Calculated properties

crystal, space group, case, functional, remark, result
Fe3Mo5N8, C2/m, -, DFT (r2SCAN), -, energy above hull 27 meV/atom; cohesive energy 5.46 eV/atom; states at Fermi level 0.20 per eV per atom; unenhanced Sommerfeld coefficient 7.5 mJ/(mol K²); density 8.04 g/cm³
Fe4Pd15Te, "P4/mmm, tetragonal", -, DFT (r2SCAN), -, energy above hull 32 meV/atom; cohesive energy 4.28 eV/atom; states at Fermi level 0.61 per eV per atom; unenhanced Sommerfeld coefficient 29.0 mJ/(mol K²); density 10.87 g/cm³; formation energy with spin-orbit coupling -0.152 eV/atom
K2LaCl5, Pnma, -, r2SCAN+rVV10, -, vibrational entropy (50 K) 41.6 J/(mol K); vibrational entropy (100 K) 118.4 J/(mol K); vibrational entropy (200 K) 234.4 J/(mol K); vibrational entropy (298 K) 308.8 J/(mol K); vibrational entropy (600 K) 445.6 J/(mol K); vibrational entropy (1000 K) 546.4 J/(mol K)
La6Mg23Se, "Fm-3m, cubic", -, DFT (r2SCAN), -, energy above hull 0.0 meV/atom; cohesive energy 2.46 eV/atom; states at Fermi level 0.67 per eV per atom; unenhanced Sommerfeld coefficient 47.7 mJ/(mol K²); density 3.12 g/cm³
LaCrAsO, "P4/nmm, tetragonal", -, DFT (r2SCAN), -, energy above hull 0.0 meV/atom; cohesive energy 5.31 eV/atom; states at Fermi level 0.51 per eV per atom; unenhanced Sommerfeld coefficient 4.80 mJ/(mol K²); density 6.19 g/cm³
LaSc3Al4, Pmma, -, DFT (r2SCAN), -, energy above hull 72 meV/atom; cohesive energy 4.20 eV/atom; states at Fermi level 0.58 per eV per atom; unenhanced Sommerfeld coefficient 10.88 mJ/(mol K²); density 3.70 g/cm³
MgNi4Al3, P4/mmm, -, DFT (r2SCAN), -, energy above hull 3 meV/atom; cohesive energy 4.44 eV/atom; states at Fermi level 0.44 per eV per atom; unenhanced Sommerfeld coefficient 8.40 mJ/(mol K²); density 5.75 g/cm³
Th2AsBr2, "P-3m1, trigonal", -, r2SCAN+rVV10, -, energy above hull 0.0 meV/atom; cohesive energy 5.40 eV/atom; states at Fermi level 0.34 per eV per atom; unenhanced Sommerfeld coefficient 4.00 mJ/(mol K²); density 7.66 g/cm³; formation energy with spin-orbit coupling -1.642 eV/atom
V2AlC MAX phase, P63/mmc, -, DFT (r2SCAN), -, vibrational entropy (50 K) 1.2 J/(mol K); vibrational entropy (100 K) 10.0 J/(mol K); vibrational entropy (200 K) 39.2 J/(mol K); vibrational entropy (298 K) 66.0 J/(mol K); vibrational entropy (600 K) 125.6 J/(mol K); vibrational entropy (1000 K) 174.0 J/(mol K)
PaHTeBr, "R3m, rhombohedral", -, r2SCAN+rVV10, -, energy above hull 4 meV/atom; cohesive energy 4.41 eV/atom; states at Fermi level 0.55 per eV per atom; unenhanced Sommerfeld coefficient 5.16 mJ/(mol K²); density 7.33 g/cm³; formation energy with spin-orbit coupling -1.113 eV/atom
ordered Ba0.5Ca0.5Ni2Si, "P-6m2, hexagonal", -, DFT (r2SCAN), -, energy above hull 19 meV/atom; cohesive energy 4.50 eV/atom; states at Fermi level 0.65 per eV per atom; unenhanced Sommerfeld coefficient 6.08 mJ/(mol K²); density 5.34 g/cm³
ZrTiN, "C2/m, monoclinic", -, PBEsol+DMFT, -, electronic heat capacity coefficient γ 7.539 mJ/(mol K²)
amorphous NbGeZrOx (Nb:Ge:Zr = 72:14:14), -, -, r2SCAN+rVV10, a learned potential made the glass, vibrational entropy at 300 K 2.35 k_B per atom; zero-point energy 72.2 meV/atom
Zr3ZnN, Cmcm, -, DFT (r2SCAN), -, isochoric heat capacity (50 K) 24.5 J/(mol K); isochoric heat capacity (100 K) 64.5 J/(mol K); isochoric heat capacity (200 K) 98.0 J/(mol K); isochoric heat capacity (298 K) 110.5 J/(mol K); isochoric heat capacity (600 K) 120.5 J/(mol K); isochoric heat capacity (1000 K) 123.0 J/(mol K)
La2Ni2SnSiAs2, P4mm, +1% biaxial strain in the (001) plane, PBEsol+DMFT, -, electronic heat capacity coefficient γ 13.672 mJ/(mol K²)
LiYMo3O8, "P3m1, trigonal", -, r2SCAN+U, -, vibrational entropy (50 K) 16 J/(mol K); vibrational entropy (100 K) 56 J/(mol K); vibrational entropy (200 K) 150 J/(mol K); vibrational entropy (298 K) 235 J/(mol K); vibrational entropy (600 K) 429 J/(mol K); vibrational entropy (1000 K) 586 J/(mol K)
Mg3ZrRh4, "P4/mmm, tetragonal", -, PBEsol+DMFT, -, electronic heat capacity coefficient γ 7.656 mJ/(mol K²)
RbAgBrCl2, P4/mmm, -, r2SCAN+rVV10, -, energy above hull 8 meV/atom; cohesive energy 2.87 eV/atom; states at Fermi level 0.24 per eV per atom; unenhanced Sommerfeld coefficient 2.80 mJ/(mol K²); density 4.20 g/cm³
Ac3SnN, "Pm-3m, cubic", -, r2SCAN+rVV10, -, energy above hull 0.0 meV/atom; cohesive energy 4.92 eV/atom; states at Fermi level 0.57 per eV per atom; unenhanced Sommerfeld coefficient 6.75 mJ/(mol K²); density 9.07 g/cm³; formation energy with spin-orbit coupling -0.963 eV/atom
Ga3Sn2, R-3m, -, DFT (r2SCAN), -, energy above hull 144 meV/atom; cohesive energy 2.86 eV/atom; states at Fermi level 0.45 per eV per atom; unenhanced Sommerfeld coefficient 5.35 mJ/(mol K²); density 6.59 g/cm³; formation energy with spin-orbit coupling 0.145 eV/atom
CaPdPtGe2, "I-4m2, tetragonal", -, DFT (r2SCAN), -, energy above hull 23 meV/atom; cohesive energy 4.69 eV/atom; states at Fermi level 0.49 per eV per atom; unenhanced Sommerfeld coefficient 5.80 mJ/(mol K²); density 8.59 g/cm³; formation energy with spin-orbit coupling -0.757 eV/atom
Sc10RuAg3, "P6_3/mmc, hexagonal", -, DFT (r2SCAN), -, energy above hull 0.0 meV/atom; cohesive energy 4.21 eV/atom; states at Fermi level 0.93 per eV per atom; unenhanced Sommerfeld coefficient 30.7 mJ/(mol K²); density 4.81 g/cm³
RbWO(P2O7), "P2_1/c, monoclinic", -, r2SCAN+U, -, isochoric heat capacity (50 K) 47 J/(mol K); isochoric heat capacity (100 K) 96 J/(mol K); isochoric heat capacity (200 K) 161 J/(mol K); isochoric heat capacity (298 K) 200 J/(mol K); isochoric heat capacity (600 K) 259 J/(mol K); isochoric heat capacity (1000 K) 282 J/(mol K)
SrLaPd2Ge4, "Amm2, orthorhombic", -, DFT (r2SCAN), -, energy above hull 22 meV/atom; cohesive energy 4.45 eV/atom; states at Fermi level 0.38 per eV per atom; unenhanced Sommerfeld coefficient 7.20 mJ/(mol K²); density 7.07 g/cm³